DFT results

rhombohedral Sr2Ag12In5 (No. 166) by r²SCAN -> shortest In–In distance 2.82 Å, shortest Ag–Ag distance 2.83 Å, shortest Ag–In distance 2.84 Å, shortest Sr–Ag distance 3.44 Å
trigonal Ag5In2O6 (No. 162) by r²SCAN -> shortest Ag–O distance 2.06 Å, shortest In–O distance 2.17 Å
orthorhombic K2PuCl5 (No. 62) by r²SCAN+rVV10 -> shortest Pu–Cl distance 2.74 Å, shortest K–Cl distance 3.12 Å
monoclinic KPdI6 (No. 12) by r²SCAN+rVV10 -> shortest Pd–I distance 2.67 Å, shortest K–I distance 3.51 Å
hexagonal FeNi6Zn2 (No. 189) by r²SCAN -> shortest Fe–Ni distance 2.40 Å, shortest Ni–Zn distance 2.40 Å
hexagonal Sr2PdAgP2 (No. 187) by r²SCAN -> shortest Ag–P distance 2.46 Å, shortest Pd–P distance 2.46 Å, shortest Sr–Pd distance 3.24 Å
Ba3Al2Ge4 (C2/m) by r²SCAN -> shortest Ge–Ge distance 2.39 Å, shortest Al–Ge distance 2.61 Å, shortest Ba–Ge distance 3.27 Å
tetragonal LaFeCoAs2 (No. 119) by r²SCAN -> shortest Co–As distance 2.37 Å, shortest Fe–As distance 2.37 Å, shortest La–As distance 3.24 Å
YZrFe10 (Pmmm) by r²SCAN -> shortest Fe–Fe distance 2.43 Å, shortest Zr–Fe distance 2.83 Å, shortest Y–Fe distance 2.93 Å
cubic HfRhSn (No. 216) by r²SCAN -> shortest Hf–Rh distance 2.73 Å, shortest Rh–Sn distance 2.73 Å
orthorhombic LaRh5P2 (No. 71) by r²SCAN -> shortest Rh–P distance 2.26 Å, shortest La–Rh distance 3.17 Å
monoclinic RbTl2RuF8 (No. 10) by r²SCAN -> shortest Ru–F distance 1.86 Å, shortest Tl–F distance 2.43 Å, shortest Rb–F distance 2.84 Å